First-principles data

According to r²SCAN+SOC, Mg2Sn2Se3Te (Cm) (on the lattice of Mg2Pb2Se3Te) has a theoretical direct band gap of 0.823 eV.
According to r²SCAN+rVV10, C₁₆H₁₇BrClNO₂ (P1̄) has a splitting of the top two valence bands of 0.04 eV.
According to r2SCAN, La₄GaSiN (Cmcm) has an atomic volume of 27.9 Å^3/atom.
At the r²SCAN with HSE06 band edges level, the point defect Zr_La in monoclinic LaTaO₄ (remark: further charges may be stable) shows a zero-phonon energy for electron capture at a centre of charge +2 of 4.03 eV, a reorganisation energy λ for electron capture by a centre of charge +2 of 1.18 eV, an average phonon energy ⟨ħω⟩ for electron trapping at a defect of charge +2 of 58 meV, a peak photon energy emitted if electron capture by the +2 charge state is radiative of 2.86 eV and a free-to-bound emission linewidth at 300 K (electron capture in charge state +2) of 0.69 eV.
At the r²SCAN with HSE06 band edges level, the point defect F_Se in ordered AgBSe₀.₅S₁.₅ (C2) (growth conditions giving the lowest defect formation energy) shows a defect formation energy of the +1 charge state for EF at the valence band edge of -0.32 eV, a defect formation energy of the 0 charge state for EF at the valence band edge of 1.14 eV and a defect formation energy of the -1 charge state for EF at the valence band edge of 2.80 eV.
According to r2SCAN, MgNiCu (Imma) (remark: metallic, and in good metals electrons carry most of the heat) has an electronic heat conductivity λe at 300 K by the Wiedemann–Franz–Lorenz law of 95 W/(m·K), a B/G of 2.21, a vl of 5.66 km/s, a transverse sound velocity of 3.01 km/s, an average speed of sound of 3.36 km/s, a Debye temperature of 421 K and a minimal lattice thermal conductivity (k_min) of 1.2 W/(m·K).
At the r2SCAN level, Hg₂PO₃F (Ibam) shows an E_hull of 0.0 meV per atom, an E_coh of 3.63 eV per atom, a theoretical density of 6.66 g cm⁻³ and a spin-orbit-corrected formation energy per atom of -1.668 eV per atom.
According to r2SCAN, Sr2ZnMoO6 (I4/m) has a mn* parallel to the (001) plane of 2.5 m_0 and a me* along c of 1.4 m_0.